Calculated properties

According to N12, NiPt2W (I-4m2) has a conventional cell volume of 112.0 Å³ and a number of atoms in the cell of 8.

At the DFT (r2SCAN) level, Mn4NiAl5 (P4/mmm) shows a unit cell volume of 134.1 Å³, a number of atoms in the cell of 10 and a volume per atom of 13.41 Å³.

At the SevenNet-l3i5 (machine-learned potential) level, Na3In3Ga2N6 (P-6) shows a volume of the conventional unit cell of 210.0 Å³ and a number of atoms in the cell of 14.

According to DFT (r2SCAN), CaKF3 (Pnma) has a unit cell volume (Z = 4) of 330.8 Å³.